Computed values

Formula	Symmetry	Method	Average distance from Ir to its 6 nearest neighbors [angstrom]
Y5Ir2O12	#12	DFT (PBEsol)	1.966